Formula & Symmetry & Method & Result \\
\hline
cubic perovskite SrSiO$_{3}$ & - & a learned potential, harmonic, on a structure that the potential relaxed and DFT didn't & minimum optical mode frequency at Γ from a machine-learning force field (MLFF, imaginary modes negative) 264 1/cm; MLIP highest zone-center phonon frequency without the non-analytical correction 658 1/cm; minimum phonon frequency over cell-doubling q-points with a machine-learned interatomic potential (negative values denote imaginary frequencies) 170 1/cm; imaginary soft-mode frequency from an ML potential (most negative value, 0 if none) 0 1/cm; highest phonon wavenumber calculated with a machine-learning force field 855 1/cm; MLIP-predicted mean phonon wavenumber 418 1/cm \\
Na$_{8}$GdGa$_{6}$Ge$_{5}$O$_{24}$(CH$_{4}$)(BH$_{4}$) & P2 & a learned potential, harmonic, on a structure that the potential relaxed and DFT didn't & minimum optical mode frequency at Γ from a machine-learning force field (MLFF, imaginary modes negative) 43 1/cm; MLIP highest zone-center phonon frequency without the non-analytical correction 3111 1/cm; minimum phonon frequency over cell-doubling q-points with a machine-learned interatomic potential (negative values denote imaginary frequencies) 33 1/cm; imaginary soft-mode frequency from an ML potential (most negative value, 0 if none) 0 1/cm; highest phonon wavenumber calculated with a machine-learning force field 3111 1/cm; MLIP-predicted mean phonon wavenumber 524 1/cm \\
MnRu2Se5 & Cmc21 & PET-OMat, harmonic, on a structure that the potential relaxed and DFT didn't & minimum optical mode frequency at Γ from a machine-learning force field (MLFF, imaginary modes negative) 19 1/cm; MLIP highest zone-center phonon frequency without the non-analytical correction 274 1/cm; minimum phonon frequency over cell-doubling q-points with a machine-learned interatomic potential (negative values denote imaginary frequencies) -43 1/cm; imaginary soft-mode frequency from an ML potential (most negative value, 0 if none) -43 1/cm; highest phonon wavenumber calculated with a machine-learning force field 274 1/cm \\